Calculated properties

Cs2MnNpO6 in I4/mmm by r²SCAN+U -> net magnetic moment μ 0.0 μB per atom
rutile-type PdF2 in P42/mnm by r²SCAN -> net magnetic moment μ 0.0 μB per atom
V3HfN2 in Amm2, No. 38, in the HfZr3N2 lattice by GGA-PBEsol -> net magnetic moment μ 0.1 μB per atom
Al2CrS4 in P-1 by r²SCAN -> net magnetic moment μ 0.0 μB per atom
Sr2Fe2OS2F2 in I4/mmm by r²SCAN -> net magnetic moment μ 0.0 μB per atom
Mn3ZrB2 in P6/mmm, No. 191 by r²SCAN -> net magnetic moment μ 1.0 μB per atom
TiCr4Al in F-43m by r²SCAN -> net magnetic moment μ 0.0 μB per atom
Heusler Ni2MnSb by GGA-PBEsol -> net magnetic moment μ 1.0 μB per atom; vs expt.: saturation moment per atom = 0.88 μB (L2_1)
Zr2VSe6 in P-31m, No. 162 by LDA -> net magnetic moment μ 0.1 μB per atom
FrWCl6 in C2/c by r²SCAN+U+rVV10 -> net magnetic moment μ 0.0 μB per atom
Al2Ga4P4S3 in Pmn21, No. 31 by r²SCANh -> net magnetic moment μ 0.0 μB per atom
ZrV3S5Te3 in P3m1, No. 156 by rVV10 -> net magnetic moment μ 0.3 μB per atom
GdN in Fm-3m, No. 225 by r²SCANh -> net magnetic moment μ 3.5 μB per atom; vs expt.: saturation moment per atom = 3.3 μB (0 K)
Ag2BaGeS4 in I-42m, No. 121 by r²SCAN+rVV10 -> net magnetic moment μ 0.0 μB per atom
Sr3RhRu2O9 in P-3m1 by r²SCAN -> net magnetic moment μ 0.4 μB per atom
PuY3Na3Se8 in R-3m, No. 166 by r²SCAN+rVV10 -> net magnetic moment μ 0.0 μB per atom